Q: What does mBEEF give for rhombohedral In₃Ga₅As₈ (space group R3m) (R3m site ordering, fraction of unlike pairs = 12%) (remark: doubtful: it includes the strain energy of another functional's geometry)?
A: The relative energy taking the R3m atomic ordering with 38% unlike-species pairs as zero is -0.559 meV/atom.